Simulation summary

DFT (LDA) run on RbCsGeBr2Cl2 (I4mm) finished: conventional cell volume (Z = 2) = 462.3 Å³